Computed values

[r²SCAN] Mn3Ni (P-4m2) (remark: the magnetic order is undecided): highest magnetic moment on any atom = 3.63 Bohr magnetons, volume magnetization μ_0M = 0.00 T, unsigned degree of spin polarisation at E_F = 0.00 %, energy gain of the FM state over the most stable alternative spin configuration = -220 meV per magnetic atom
[r²SCAN] Ti-W-Sn compound TiWSn2 (P-3m1): highest magnetic moment on any atom = 1.33 Bohr magnetons, volume magnetization μ_0M = 0.03 T, unsigned degree of spin polarisation at E_F = 19 %
[r²SCAN] Fe-Pt-Al compound Fe2Pt3Al (P4/mmm) (remark: the magnetic order is undecided): highest magnetic moment on any atom = 3.31 Bohr magnetons, volume magnetization μ_0M = 0.99 T, unsigned degree of spin polarisation at E_F = 40 %, energy gain of the FM state over the most stable alternative spin configuration = -1 meV per magnetic atom
[r²SCAN] chromium nickel carbide CrNiC (P21/m): highest magnetic moment on any atom = 1.42 Bohr magnetons, volume magnetization μ_0M = 0.00 T, unsigned degree of spin polarisation at E_F = 0.00 %, energy gain of the FM state over the most stable alternative spin configuration = -43 meV per magnetic atom
[r²SCAN] chromium ruthenium silicide CrRu7Si8 (R3): highest magnetic moment on any atom = 2.51 Bohr magnetons, volume magnetization μ_0M = 0.00 T, unsigned degree of spin polarisation at E_F = 0.00 %, energy gain of the FM state over the most stable alternative spin configuration = -17 meV per magnetic atom
[r²SCAN] Ba-Ni compound BaNi9 (P-3) (remark: the magnetic order is undecided): highest magnetic moment on any atom = 0.82 Bohr magnetons, volume magnetization μ_0M = 0.49 T, unsigned degree of spin polarisation at E_F = 71 %, energy gain of the FM state over the most stable alternative spin configuration = 0.0 meV per magnetic atom
[r²SCAN] Co2UN2 (Pmmn) (remark: the magnetic order is undecided): highest magnetic moment on any atom = 2.02 Bohr magnetons, volume magnetization μ_0M = 0.55 T, unsigned degree of spin polarisation at E_F = 79 %, energy gain of the FM state over the most stable alternative spin configuration = -9 meV per magnetic atom
[r²SCAN+rVV10] iron aluminum germanide Fe2AlGe2 (P3m1): highest magnetic moment on any atom = 2.16 Bohr magnetons, volume magnetization μ_0M = 0.00 T, unsigned degree of spin polarisation at E_F = 0.00 %, energy gain of the FM state over the most stable alternative spin configuration = -93 meV per magnetic atom
[r²SCAN+U] iron titanium oxide Fe8Ti3O16 (Cmc21): highest magnetic moment on any atom = 3.87 Bohr magnetons, volume magnetization μ_0M = 0.70 T, energy gain of the FM state over the most stable alternative spin configuration = -63 meV per magnetic atom
[r²SCAN+rVV10] thulium lutetium osmium telluride Tm4LuOsTe4 (P-1) (remark: 4f moments left out): highest magnetic moment on any atom = 0.04 Bohr magnetons, volume magnetization μ_0M = 0.02 T, unsigned degree of spin polarisation at E_F = 22 %
[r²SCAN] lanthanum zinc phosphide La4Zn5P (P-3m1) (remark: the magnetic order is undecided): highest magnetic moment on any atom = 0.17 Bohr magnetons, volume magnetization μ_0M = 0.08 T, unsigned degree of spin polarisation at E_F = 11 %
[r²SCAN] gadolinium magnesium oxide Gd2Mg2O5 (P-3m1): highest magnetic moment on any atom = 6.82 Bohr magnetons, volume magnetization μ_0M = 0.00 T, energy gain of the FM state over the most stable alternative spin configuration = -5 meV per magnetic atom